Simulation summary

r2SCAN gives SrCa6Pd3O12 [C2] a unit cell volume of 565.0 Å³ and a number of formula units Z of 2.

r²SCAN+U+rVV10 predicts that NH4FePO4·H2O [Pc] has a unit cell volume of 236.0 Å³ and a number of atoms in the cell of 28.

r2SCAN gives Hg2 S3 Te2 Zn3 [R3m, no. 160] a unit cell volume (hexagonal axes) of 765.0 Å³, a number of atoms in the cell of 30 and a volume per atom of 25.50 Å³.

r2SCAN gives Na3SrBiO5 [P-1] a unit cell volume (Z = 2) of 284.2 Å³ and a volume per atom of 14.21 Å³.

PBEsol predicts that Al1 As2 Ga2 In1 Sb2 [Pm, no. 6] has a unit cell volume of 216.1 Å³, a number of atoms in the cell of 8 and a volume per atom of 27.01 Å³.

optB88-vdW predicts that NaCl-type magnesium telluride has a unit cell volume of 217.6 Å³ and a number of formula units Z of 4.

PET-OMat-S (machine-learned potential) predicts that NiAu2AgIn2 [R3m] has a unit cell volume (hexagonal axes) of 382.4 Å³ and a number of atoms in the cell of 18.

r2SCAN gives Dy3 Ga4 Sm2 [P21/c, no. 14] a unit cell volume (18 atoms) of 454.3 Å³.

MS2 gives Ge1 Nb1 Rh1 [F-43m, no. 216] a unit cell volume of 207.3 Å³, a number of atoms in the cell of 12 and a volume per atom of 17.28 Å³.

BEEF-vdW predicts that Cu3 Pt2 [I4/mmm, no. 139] has a unit cell volume (10 atoms) of 138.0 Å³.

SevenNet-0 (machine-learned potential) predicts that Ca2 F6 Hg1 [Immm, no. 71] has a unit cell volume (Z = 2) of 258.0 Å³.

PBEsol predicts that ordered Ge0.125Si0.875 [P3m1, no. 156] has a unit cell volume (8 atoms) of 162.4 Å³ and a volume per atom of 20.29 Å³.

PBEsol predicts that Ir4 Re1 Ru1 [P2/m, no. 10] has a unit cell volume of 83.92 Å³, a number of atoms in the cell of 6 and a volume per atom of 13.99 Å³.

r2SCAN gives Ag1 Ba2 Sn2 [C2/m, no. 12] (remark: doubtful: this method may have relaxed the cell to another structure than the given one) a unit cell volume (20 atoms) of 703.8 Å³.

PET-OMAD-S (machine-learned potential) gives Ag4 Na2 S3 [C2/m, no. 12] a unit cell volume of 705.6 Å³, a number of formula units Z of 4 and a volume per atom of 19.60 Å³.

r2SCAN predicts that Nd2 Zn17 [R-3m, no. 166] has a unit cell volume (hexagonal axes, 57 atoms) of 904.6 Å³ and a volume per atom of 15.87 Å³.